Simulation summary

* TmPtSb (F-43m): r2SCAN meta-GGA isochoric heat capacity (50 K) 32.4 J/(mol K), isochoric heat capacity (100 K) 58.5 J/(mol K), isochoric heat capacity (200 K) 70.2 J/(mol K), isochoric heat capacity (298 K) 72.6 J/(mol K), isochoric heat capacity (600 K) 74.4 J/(mol K), isochoric heat capacity (1000 K) 74.7 J/(mol K)
* PtPdH6 (No. 148): PBEsol+DMFT electronic heat capacity coefficient γ 2.408 mJ/(mol K²)
* inverse perovskite Ba3GeO (No. 62): r2SCAN+rVV10 vibrational entropy (50 K) 43.5 J/(mol K), vibrational entropy (100 K) 100.0 J/(mol K), vibrational entropy (200 K) 174.5 J/(mol K), vibrational entropy (298 K) 222.0 J/(mol K), vibrational entropy (600 K) 307.5 J/(mol K), vibrational entropy (1000 K) 371.0 J/(mol K)
* CrIr2 (Cmcm): PBEsol+DMFT electronic heat capacity coefficient γ 5.847 mJ/(mol K²)